Within PET-OMAD-S (machine-learned potential), the yttrium carbide Y₂C (R-3m, rhombohedral) is found to have a volume of the conventional unit cell (hexagonal axes) of 200.2 Å³, a number of atoms in the cell of 9 and a volume per atom of 22.24 Å³.

the cesium manganese gold fluoride Cs₂MnAuF₈ (P-1, triclinic) was studied in r2SCAN+U+rVV10, where its cell volume V (12 atoms) equals 210.7 Å³.

Within r2SCAN+rVV10, C₁₀H₂₆Cl₂MgN₆O₈ (P-1, triclinic) is found to have a volume of the unit cell (Z = 1) of 478.6 Å³ and a volume per atom of 9.030 Å³.

Within DFT (r2SCAN), the chromium manganese silicide CrMn₄Si₂ (Ibam, orthorhombic) is found to have a conventional cell volume (28 atoms) of 375.8 Å³ and a volume per atom of 13.42 Å³.

Within DFT (r2SCAN), the barium copper hydride Ba₃Cu₂H₈ (R-3m, rhombohedral) is found to have a unit cell volume (hexagonal axes) of 564.7 Å³ and a number of atoms in the cell of 39.

Within r2SCAN+rVV10, C20H22N2O10S2Zn (C2/m) is found to have a volume of the unit cell of 1092 Å³ and a number of atoms in the cell of 114.

Within DFT (PBEsol), the Zr-Ni compound Zr₃Ni (Cmcm, orthorhombic) is found to have a unit-cell volume (16 atoms) of 306.7 Å³.

the magnesium zirconium nitride MgZr₃N₄ (I4/mmm, tetragonal) was studied in DFT (LDA), where its cell volume V equals 180.3 Å³ and its number of formula units Z equals 2.

Within DFT (r2SCAN), the Mn-Co-Ni compound MnCo₄Ni₄ (I4/mmm, tetragonal) is found to have a unit-cell volume of 197.1 Å³ and a number of formula units Z of 2.

the silver fluoride Ag₂F₅ (C2/c, monoclinic) was studied in DFT (r2SCAN) (remark: doubtful: it relaxed to a cell whose proportions differ from the given one's by over 8%), where its unit cell volume (Z = 4) equals 403.2 Å³.

the ruthenium platinum phosphide RuPtP (F-43m, cubic) was studied in DFT (LDA), where its cell volume V equals 169.2 Å³ and its number of atoms in the cell equals 12.

Within DFT (PBEsol), the Ta-Ni compound Ta₅Ni (C2/m, monoclinic) is found to have a cell volume (12 atoms) of 198.7 Å³ and a volume per atom of 16.56 Å³.

Within PET-OMat-S+D3(BJ) (machine-learned potential), C₆H₁₂N₂O₈ (P-1, triclinic) is found to have a volume of the conventional unit cell of 245.6 Å³, a number of atoms in the cell of 28 and a volume per atom of 8.771 Å³.

Within DFT (r2SCAN), the Zr-Rh-In compound Zr₂Rh₂In (P4/mbm, tetragonal) is found to have a cell volume V (Z = 2) of 186.7 Å³ and a volume per atom of 18.67 Å³.

Within r2SCAN+rVV10, the rubidium cerium indium selenide Rb₃Ce₂InSe₆ (C2/m, monoclinic) is found to have a cell volume V of 756.5 Å³, a number of atoms in the cell of 24 and a volume per atom of 31.52 Å³.

Within DFT (r2SCAN), La₂S₂Te (Immm, orthorhombic) is found to have a unit-cell volume of 362.1 Å³, a number of atoms in the cell of 10 and a volume per atom of 36.21 Å³.